Calculated properties

[r2SCAN] Na3BiO3 (space group I-43m, No. 217): electronic contribution to the dielectric constant from r2SCAN = 3.33
[PBEsol] ScTaOs2 (space group Fm-3m, No. 225): electrical resistivity at 300 K = 4.8 μΩ·cm
[r²SCAN+rVV10] KAg2TaSe4 (space group Ama2, No. 40): net magnetization = 0.00 μB per atom
[r²SCAN+rVV10] PtSi2As2 (space group Cc, No. 9): D_calc = 7.32 g/cm^3, E_hull (compound itself excluded from the hull) = 2 meV per atom, atomisation energy per atom = 4.76 eV per atom, total density of states (TDOS) at E_F = 0.01 per eV per atom